BaPtAu₁₁ in C2/m / DFT (r2SCAN) / convex hull distance ΔE_hull 13 meV/atom / cohesive energy 3.72 eV per atom / density of states at the Fermi level 0.28 per eV per atom / band-structure Sommerfeld coefficient γ_band 8.6 mJ/(mol K²) / density 16.34 g/cm3 / formation enthalpy with spin-orbit coupling -0.224 eV per atom
YCuZn in Pnma / DFT (r2SCAN) / convex hull distance ΔE_hull 1 meV/atom / cohesive energy 3.51 eV per atom / density of states at the Fermi level 0.63 per eV per atom / band-structure Sommerfeld coefficient γ_band 4.47 mJ/(mol K²) / density 6.50 g/cm3
Ba₂Zn₃InGa₄ in P4̄m2 / DFT (r2SCAN) / convex hull distance ΔE_hull 40 meV/atom / cohesive energy 2.63 eV per atom / density of states at the Fermi level 0.36 per eV per atom / band-structure Sommerfeld coefficient γ_band 8.6 mJ/(mol K²) / density 6.28 g/cm3
Zr₄Ru₇P₆ in Im3̄m / DFT (r2SCAN) / convex hull distance ΔE_hull 40 meV/atom / cohesive energy 6.14 eV per atom / density of states at the Fermi level 0.35 per eV per atom / band-structure Sommerfeld coefficient γ_band 13.9 mJ/(mol K²) / density 8.35 g/cm3
NpTiS₃ in Pnma / DFT (r2SCAN) / convex hull distance ΔE_hull 31 meV/atom / cohesive energy 5.46 eV per atom / density of states at the Fermi level 0.27 per eV per atom / band-structure Sommerfeld coefficient γ_band 3.15 mJ/(mol K²) / density 6.55 g/cm3 / formation enthalpy with spin-orbit coupling -1.839 eV per atom
MgRuGa in Amm2 / DFT (r2SCAN) / convex hull distance ΔE_hull 34 meV/atom / cohesive energy 3.88 eV per atom / density of states at the Fermi level 0.32 per eV per atom / band-structure Sommerfeld coefficient γ_band 2.28 mJ/(mol K²) / density 7.31 g/cm3
Ca₃YRh₈ in R3m / DFT (r2SCAN) / convex hull distance ΔE_hull 0.0 meV/atom / cohesive energy 5.03 eV per atom / density of states at the Fermi level 0.92 per eV per atom / band-structure Sommerfeld coefficient γ_band 25.9 mJ/(mol K²) / density 8.13 g/cm3
Pt₃Ga₅Ge in C2/c / DFT (r2SCAN) / convex hull distance ΔE_hull 4 meV/atom / cohesive energy 4.48 eV per atom / density of states at the Fermi level 0.40 per eV per atom / band-structure Sommerfeld coefficient γ_band 8.55 mJ/(mol K²) / density 10.61 g/cm3 / formation enthalpy with spin-orbit coupling -0.568 eV per atom
Mn₂O₃F in Amm2 / r2SCAN+U / convex hull distance ΔE_hull 46 meV/atom / density of states at the Fermi level 0.10 per eV per atom / band-structure Sommerfeld coefficient γ_band 1.44 mJ/(mol K²) / density 4.89 g/cm3
TiGa₃ in Pm3̄m / DFT (r2SCAN) / convex hull distance ΔE_hull 72 meV/atom / cohesive energy 3.63 eV per atom / density of states at the Fermi level 0.56 per eV per atom / band-structure Sommerfeld coefficient γ_band 5.32 mJ/(mol K²) / density 6.92 g/cm3 [expt.: TiGa3 (tetragonal, I4/mmm): Sommerfeld coefficient = 3.6 mJ/(mol K²)]
Sr₃CuGa₂ in Pnma / DFT (r2SCAN) / convex hull distance ΔE_hull 71 meV/atom / cohesive energy 2.79 eV per atom / density of states at the Fermi level 0.74 per eV per atom / band-structure Sommerfeld coefficient γ_band 10.44 mJ/(mol K²) / density 4.23 g/cm3
Ti₆MnGa₂ in P6̄2m / DFT (r2SCAN) / convex hull distance ΔE_hull 47 meV/atom / cohesive energy 4.40 eV per atom / density of states at the Fermi level 0.92 per eV per atom / band-structure Sommerfeld coefficient γ_band 19.62 mJ/(mol K²) / density 5.49 g/cm3
Y8PSe4S3 in R-3m / DFT (r2SCAN) / convex hull distance ΔE_hull 1 meV/atom / cohesive energy 5.59 eV per atom / density of states at the Fermi level 0.37 per eV per atom / band-structure Sommerfeld coefficient γ_band 13.9 mJ/(mol K²) / density 5.25 g/cm3
V₃Ru₃Si₂ in R3m / DFT (r2SCAN) / convex hull distance ΔE_hull 14 meV/atom / cohesive energy 5.91 eV per atom / density of states at the Fermi level 0.42 per eV per atom / band-structure Sommerfeld coefficient γ_band 7.92 mJ/(mol K²) / density 8.31 g/cm3
Nb₄Mo₅ in P3̄m1 / DFT (r2SCAN) / convex hull distance ΔE_hull 0.0 meV/atom / cohesive energy 6.12 eV per atom / density of states at the Fermi level 0.51 per eV per atom / band-structure Sommerfeld coefficient γ_band 10.71 mJ/(mol K²) / density 9.48 g/cm3
Y₃Ga₇Al₂ in Cmmm / DFT (r2SCAN) / convex hull distance ΔE_hull 61 meV/atom / cohesive energy 3.81 eV per atom / density of states at the Fermi level 0.29 per eV per atom / band-structure Sommerfeld coefficient γ_band 8.0 mJ/(mol K²) / density 5.71 g/cm3